Simulation summary

| Compound | Space group | Case | Theory | ε(2+/+) − E<sub>v</sub> [eV] | E<sub>c</sub> − ε(2+/+) [eV] | ε(+/0) − E<sub>v</sub> [eV] | E<sub>c</sub> − ε(+/0) [eV] | ε(0/−) − E<sub>v</sub> [eV] | E<sub>c</sub> − ε(0/−) [eV] |
|---|---|---|---|---|---|---|---|---|---|
| ordered In<sub>0.5</sub>Al<sub>0.5</sub>N | I-42d | point defect N<sub>In</sub> | HSE | 0.53 | 2.01 | 1.29 | 1.24 | 2.20 | 0.34 |